DFT results

compound, space group, theory, remark, result
MoRu on amorphous ZrO2, -, r2SCAN, a learned potential made the glass, vacuum work function of the separated metal slab 4.25 eV; work of separation W_sep without relaxation 2.79 J/m²
As1 Au1 Se1, P2₁/c, r2SCAN+rVV10, -, electron effective mass along the b axis 0.20 mₑ; electron effective mass at 20° from [101] 0.26 mₑ; electron effective mass at 2° from [101̄] 0.93 mₑ